{"formula": "tetragonal YCo2As2", "sg": "P4/nmm, No. 129", "xc": "r²SCAN", "energy above the hull (EAH) [meV per atom]": 116, "cohesion energy [eV per atom]": 4.56, "DOS at E_F [per eV per atom]": 0.46, "γ_band [mJ/(mol K²)]": 5.45, "ρ [g cm⁻³]": 7.65}
{"formula": "monoclinic La3Si2O", "sg": "C2/c, No. 15", "xc": "r²SCAN", "energy above the hull (EAH) [meV per atom]": 84, "cohesion energy [eV per atom]": 5.50, "DOS at E_F [per eV per atom]": 0.55, "γ_band [mJ/(mol K²)]": 7.74, "ρ [g cm⁻³]": 5.35}
{"formula": "La2PTe", "sg": "R3m", "xc": "r²SCAN+rVV10", "energy above the hull (EAH) [meV per atom]": 62, "cohesion energy [eV per atom]": 5.48, "DOS at E_F [per eV per atom]": 0.69, "γ_band [mJ/(mol K²)]": 6.52, "ρ [g cm⁻³]": 5.90, "E_form (SOC) [eV per atom]": -1.850}
{"formula": "tetragonal La6AuZn", "sg": "I4/mmm, No. 139", "xc": "r²SCAN", "energy above the hull (EAH) [meV per atom]": 16, "cohesion energy [eV per atom]": 3.87, "DOS at E_F [per eV per atom]": 0.81, "γ_band [mJ/(mol K²)]": 15.28, "ρ [g cm⁻³]": 6.98, "E_form (SOC) [eV per atom]": -0.317}